With PET-OMAD-S (machine-learned potential), we obtain for Rb3NaAuICl2 (Pm) a unit cell volume (Z = 1) of 287.6 Å³ and a volume per atom of 35.95 Å³.
With PBE+U, we obtain for CaCoF5 (C2/c) a unit cell volume (28 atoms) of 408.8 Å³.
With PET-MAD-S 1.6 (machine-learned potential), we obtain for Ga5PAs4 (R3m) a unit cell volume (hexagonal axes) of 668.4 Å³ and a number of formula units Z of 3.
With OFR2, we obtain for MoIr2Cu (P4/mmm) a unit cell volume (Z = 1) of 55.19 Å³.
With SOGGA, we obtain for Ba2AuCu2 (R-3m) a unit cell volume (hexagonal axes, Z = 3) of 471.4 Å³.
With GAM, we obtain for RbAgS (P63/mmc) a unit cell volume of 175.5 Å³ and a number of formula units Z of 2.
Calculations on Cu3Sn (Pm-3m) with HSE06 yield a unit cell volume (Z = 1) of 57.89 Å³.
Calculations on Bi2YInO6 (Pc) with r2SCAN yield a unit cell volume (Z = 2) of 295.6 Å³.
Calculations on Al2B3P5 (Imm2) with r2SCAN yield a unit cell volume of 296.6 Å³ and a number of atoms in the cell of 20.
With SevenNet-0 (machine-learned potential), we obtain for PtPdNi2Si4 (Pm) a unit cell volume (8 atoms) of 110.4 Å³.
Calculations on SrCaMnNbO6 (I-4m2) with r2SCAN+U yield a unit cell volume (20 atoms) of 246.6 Å³.
Calculations on KMnVO4 (R3c) with r2SCAN+U yield a unit cell volume (hexagonal axes, 126 atoms) of 2204 Å³.
With PBEsol, we obtain for Na2H4GaO4Cl (P4/nmm) a unit cell volume (Z = 2) of 289.3 Å³ and a volume per atom of 12.05 Å³.
With r2SCAN, we obtain for B2 PdAl (Pm-3m) a unit cell volume of 28.42 Å³ and a number of formula units Z of 1.
With PBEsol+SOC, we obtain for NbPt3 (Pm-3m) a unit cell volume (4 atoms) of 61.58 Å³.
With r2SCAN, we obtain for ZrBeB (P-6m2) a unit cell volume (Z = 1) of 35.25 Å³.